Within r2SCAN+rVV10, BaAu2BiSb (space group P4/nmm, #129) is found to have a density of states at the Fermi level with spin-orbit coupling of 0.41 per eV per atom. Rh2HfIn (space group I4/mmm, #139) was studied in r²SCAN, where its density of states at the Fermi level with spin-orbit coupling equals 0.28 per eV per atom. Within r²SCAN, Hf9Re4B (space group P6_3/mmc, #194) is found to have a density of states at the Fermi level with spin-orbit coupling of 0.57 per eV per atom. Within r²SCAN, Ca2Ir3Ga9 (space group C2/c) is found to have a density of states at the Fermi level with spin-orbit coupling of 0.33 per eV per atom.